First-principles data

At the r2SCAN+U level, La3FeO6 (Cmc21) (at 600 K) shows an a-axis lattice thermal conductivity of 1.7 W/m-K, a κL along b of 1.5 W/m-K and a κph ∥ c of 2.2 W/m-K. According to r2SCAN shifted to the HSE06 gap, MgRhF5 (C2/c) has a refractive index n for 589 nm light polarised nearly normal to the b–c plane of 1.56, a refractive index nb at 589 nm of 1.62 and a n(589 nm) at 4° from c of 1.75. According to r2SCAN, Fe3Co2Ir3 (Pmmm, No. 47) has a shear elastic modulus of 75.4 GPa, an E-modulus of 204 GPa, a Poisson's ratio σ of 0.35, a density of 13.7 g/cm3, a bulk modulus of 234 GPa and an AU of 5.7. According to r2SCAN+rVV10, Co2FeAl(110) [Fm-3m] on Bi2S3(100) [Pnma] (remark: this method failed a lab check: work of separation) has an interfacial work of separation of 1.64 J m⁻². According to r2SCAN + SOC, conduction electrons in Ba3SeS2 (P-3m1, No. 164) has a S (300 K, doping 1e+18 cm⁻³) of -502 μV K⁻¹, a S (300 K, doping 1e+19 cm⁻³) of -306 μV K⁻¹, a S (300 K, doping 1e+20 cm⁻³) of -129 μV K⁻¹ and a S (300 K, doping 1e+21 cm⁻³) of -33 μV K⁻¹. According to r2SCAN, potassium tantalum oxide (R-3, No. 148) has a bulk modulus of 84 GPa. As measured, KTaO3 (cubic perovskite, Pm-3m) has a bulk modulus of 235 GPa (adiabatic). According to PBE0, Na_Zn-Cl_O in wurtzite zinc(II) oxide (remark: a level of Na_Zn may be missing) has an association energy (> 0 is attractive) for Cl_O⁺¹ + Na_Zn⁻¹ → (Cl_O–Na_Zn)⁰ of 0.68 eV. According to r2SCAN, K4PdO4 (I4/m, No. 87) has a local magnetic moment on Pd of 0.66 Bohr magnetons and a local magnetic moment on O of 0.28 Bohr magnetons. According to r2SCAN+rVV10, Rb2NbS3 (P-1, No. 2) has a shortest Nb–S bond length of 2.28 Å and a shortest Rb–S bond length of 3.32 Å. At the revTPSS level, hexagonal YAlO3 (P63/mmc) shows a computed E_gap of 3.62 eV. According to r2SCAN+rVV10 with HSE06 band edges, a Co_Mo center in 2H-molybdenum(IV) sulfide has a number of singly occupied orbitals in the 0 charge state of 3 and a number of singly occupied orbitals in the -2 charge state of 5. According to r2SCAN, the (010) face of La3Ni (Pnma, No. 62) (terminated by La over LaNi) has a work function Φ of 2.71 eV. According to r2SCAN, the (110) face of Ag2InBS4 (I-4, No. 82) (terminated by AgBS2 over S, from the bulk band edges) has an E_vac − E_VBM of 5.99 eV. According to r2SCAN, CsSmO2 (P63/mmc, No. 194) has a 1D u_rms(Cs) at 0 K of 0.041 Å, a 1D u_rms(Sm) at 0 K of 0.032 Å and a 1D u_rms(O) at 0 K of 0.060 Å. According to r2SCAN, SrCu2SeS (Cmcm, No. 63) has an absorptance averaged over the solar spectrum in the opaque limit of 69 %, a visible light transmittance of a 10 nm film of 50 %, a width of the photon-energy range with hyperbolic dispersion of 0.00 eV and a mean interband ε″ (800–2500 nm) of 4.8. At the r2SCAN level, the (001) surface of FeCo2Si3 (P212121) shows a work function Φ of 4.68 eV.